According to DFT (r2SCAN), H4 Li6 O1 in Cmcm, orthorhombic has an energy above hull (E_hull) of 55 meV/atom, a cohesive energy of 2.79 eV per atom and a mass per unit volume of 1.13 g/cc.
According to r²SCAN+U, K1 N3 O11 Pu1 in C2/c, monoclinic has an energy above hull (E_hull) of 0.0 meV/atom and a mass per unit volume of 3.70 g/cc.
At the DFT (r2SCAN) level, Al1 Mg1 Os1 Ta1 in F-43m, cubic shows an energy above hull (E_hull) of 54 meV/atom, a cohesive energy of 5.70 eV per atom, a mass per unit volume of 11.34 g/cc and an energy of formation including the spin-orbit interaction of -0.359 eV per atom.
At the r²SCAN+rVV10 level, Zn2(O2)F4 in C2/m shows an energy above hull (E_hull) of 71 meV/atom, a cohesive energy of 3.49 eV per atom and a mass per unit volume of 3.93 g/cc.
According to r²SCAN+U+rVV10, Cl8 Fe2 K1 V1 in P-1, triclinic has an energy above hull (E_hull) of 82 meV/atom and a mass per unit volume of 2.68 g/cc.
According to r²SCAN+rVV10, Be2 Cl6 K1 Li1 in R-3, rhombohedral has an energy above hull (E_hull) of 62 meV/atom, a cohesive energy of 3.69 eV per atom and a mass per unit volume of 1.91 g/cc.
According to DFT (r2SCAN), Ag2BiF5 in Pnma has an energy above hull (E_hull) of 21 meV/atom, a cohesive energy of 3.42 eV per atom, a mass per unit volume of 7.56 g/cc and an energy of formation including the spin-orbit interaction of -1.793 eV per atom.
According to DFT (r2SCAN), RbBa2OsO5 in Immm has an energy above hull (E_hull) of 14 meV/atom, a cohesive energy of 5.14 eV per atom, a mass per unit volume of 6.80 g/cc and an energy of formation including the spin-orbit interaction of -2.129 eV per atom.
At the r²SCAN+rVV10 level, Ba4 Np1 Se6 in R-3c, rhombohedral shows an energy above hull (E_hull) of 0.0 meV/atom, a cohesive energy of 4.94 eV per atom, a mass per unit volume of 5.79 g/cc and an energy of formation including the spin-orbit interaction of -2.208 eV per atom.
At the DFT (r2SCAN) level, calcium-ferrite-type CaGa2O4 shows an energy above hull (E_hull) of 8 meV/atom, a cohesive energy of 5.18 eV per atom and a mass per unit volume of 5.63 g/cc.
According to r²SCAN+rVV10, Cl4 F1 Rb1 in C2/c, monoclinic has an energy above hull (E_hull) of 36 meV/atom, a cohesive energy of 2.26 eV per atom and a mass per unit volume of 2.59 g/cc.
At the r²SCAN+rVV10 level, Ce2 Na3 Np1 Se6 in C2/m, monoclinic shows an energy above hull (E_hull) of 0.0 meV/atom, a cohesive energy of 4.65 eV per atom, a mass per unit volume of 5.41 g/cc and an energy of formation including the spin-orbit interaction of -1.846 eV per atom.
According to r²SCAN+rVV10, SiOF2 in P21 has an energy above hull (E_hull) of 20 meV/atom, a cohesive energy of 5.63 eV per atom and a mass per unit volume of 2.58 g/cc.
According to r²SCAN+rVV10, Cl7 Na2 Rb1 Sn2 in Imm2, orthorhombic has an energy above hull (E_hull) of 59 meV/atom, a cohesive energy of 3.28 eV per atom, a mass per unit volume of 3.04 g/cc and an energy of formation including the spin-orbit interaction of -1.672 eV per atom.
According to r²SCAN+rVV10, Cs5LiAs2 in P63/mmc has an energy above hull (E_hull) of 10 meV/atom, a cohesive energy of 1.98 eV per atom and a mass per unit volume of 4.01 g/cc.
According to DFT (r2SCAN), Na1 Pa1 S6 Sc2 in R3, rhombohedral has an energy above hull (E_hull) of 52 meV/atom, a cohesive energy of 5.25 eV per atom, a mass per unit volume of 3.84 g/cc and an energy of formation including the spin-orbit interaction of -1.930 eV per atom.
According to r²SCAN+U, Cu1 O6 Pt1 Sr2 in I4/m, tetragonal has an energy above hull (E_hull) of 56 meV/atom, a mass per unit volume of 7.13 g/cc and an energy of formation including the spin-orbit interaction of -1.716 eV per atom.
At the DFT (r2SCAN) level, Cu1 In1 S2 Se1 Zr1 in Cmcm, orthorhombic shows an energy above hull (E_hull) of 82 meV/atom, a cohesive energy of 4.45 eV per atom and a mass per unit volume of 5.11 g/cc.
According to r²SCAN+rVV10, P2 Ra1 Sr2 in P-3m1, trigonal has an energy above hull (E_hull) of 0.0 meV/atom, a cohesive energy of 3.76 eV per atom, a mass per unit volume of 4.38 g/cc and an energy of formation including the spin-orbit interaction of -1.226 eV per atom.
According to DFT (r2SCAN), O6 Te1 U1 in P21/c, monoclinic has an energy above hull (E_hull) of 0.0 meV/atom, a cohesive energy of 5.19 eV per atom, a mass per unit volume of 6.52 g/cc and an energy of formation including the spin-orbit interaction of -2.120 eV per atom.
According to DFT (r2SCAN), Ba2 K2 Np1 O6 in C2/m, monoclinic has an energy above hull (E_hull) of 46 meV/atom, a cohesive energy of 5.21 eV per atom, a mass per unit volume of 4.88 g/cc and an energy of formation including the spin-orbit interaction of -2.764 eV per atom.
At the DFT (r2SCAN) level, Cl2 Cu1 F4 Rb2 in I4/mmm, tetragonal shows an energy above hull (E_hull) of 71 meV/atom, a cohesive energy of 3.23 eV per atom and a mass per unit volume of 3.79 g/cc.
According to DFT (r2SCAN), Bi2Cu2HfO4Se2 in I4/mmm has an energy above hull (E_hull) of 64 meV/atom, a cohesive energy of 4.69 eV per atom, a mass per unit volume of 9.32 g/cc and an energy of formation including the spin-orbit interaction of -1.419 eV per atom.
According to r²SCAN+U, Co1 Mn2 O9 Sr4 in P1, triclinic has an energy above hull (E_hull) of 0.0 meV/atom and a mass per unit volume of 5.33 g/cc.